First-principles data

r2SCAN+SOC run on L12 NiPt3 (Pm-3m) (remark: doubtful; other calculations of this phase find no net moment) finished: total spin moment = 1.68 μB/formula unit
r2SCAN meta-GGA run on ZnWMoO7 (P2_1/m) finished: total magnetic moment per formula unit = 0.00 μB
r2SCAN meta-GGA run on CrFe2Co2B5 (P2_1/m) (remark: the magnetic order is undecided) finished: magnetic moment per formula unit = 0.00 μB
r2SCAN meta-GGA run on Fe4CoPd2Ni (P4/mmm) (remark: another spin order may be lower) finished: net magnetic moment per formula unit = 14.67 μB
TASK run on CaVZnF6 (P312) (remark: another spin order may be lower) finished: total magnetic moment = 3.00 μB per formula unit
r2SCAN meta-GGA run on dizirconium carbide (P-3m1) finished: magnetic moment = 0.00 μB/formula unit
r2SCAN meta-GGA run on CrSnS2 (P2/c) finished: total spin moment = 0.00 μB/formula unit
r2SCAN meta-GGA run on CrBe8Sn4Si3P16 (I-4) (remark: the magnetic order is undecided) finished: magnetic moment per formula unit = 2.00 μB
r2SCAN+U run on LuMoO4 (C2/c) finished: magnetic moment per formula unit = 0.00 μB
r2SCAN meta-GGA run on diiron silicide (P4/mmm) (remark: other calculations of this phase find no net moment) finished: net moment = 2.73 μB/formula unit
HSE06 hybrid DFT run on RbCaSb (P4/nmm) finished: magnetic moment = 0.00 μB/formula unit
DFT (PBE) run on TiNbO4 (I-4m2) finished: net magnetic moment per formula unit = 0.59 μB
r2SCAN meta-GGA run on Ag15HgMoO4(AsO4)(SO4)2Te4 (P1) finished: total magnetic moment per formula unit = 0.00 μB
r2SCAN meta-GGA run on MgHfO3 (R-3) finished: total spin moment per formula unit = 0.00 μB
PBE+U run on bismuth chromite (I-42d) finished: net moment per formula unit = 2.34 μB
r2SCAN+rVV10 run on V3O2Te4 (C2/m) finished: magnetic moment = 5.36 μB/formula unit